Computed values

tetragonal Bi2INdO4 (P4/mmm), absolute temperature 600 K by r²SCAN -> phonon frequency below which 50% of the heat is carried for a grain size of 100 nm 69 cm-1, phonon frequency below which 90% of the heat is carried for a grain size of 100 nm 305 cm-1
GeO2 (Ama2), at 300 K by r²SCAN -> phonon frequency below which 50% of the heat is carried for a grain size of 100 nm 77 cm-1
Ca3BCNCl2 (Pnma), at 300 K by r²SCAN -> phonon frequency below which 50% of the heat is carried for a grain size of 100 nm 94 cm-1, phonon frequency below which 90% of the heat is carried for a grain size of 100 nm 233 cm-1
tetragonal Cl3NbO (P-421m), absolute temperature 300 K by r²SCAN+rVV10 -> phonon frequency below which 50% of the heat is carried for a grain size of 100 nm 200 cm-1, phonon frequency below which 90% of the heat is carried for a grain size of 100 nm 820 cm-1